| Compound | Symmetry | Theory | Result |
|---|---|---|---|
| Ga2 Ge2 Sr1 | Pnma, #62 | DFT (r2SCAN) | CIE 1976 lightness 79; CIELAB a* -1; b* -3; chroma C* 3 |
| O3 Pd1 Se1 | P21/m, #11 | r2SCAN+rVV10 | hole mass along the b-axis 1.1 m_0; effective hole mass along a direction tilted 30° from the normal to the b–c plane 3.1 m_0; effective hole mass along a direction tilted 30° from the c axis 6.9 m_0 |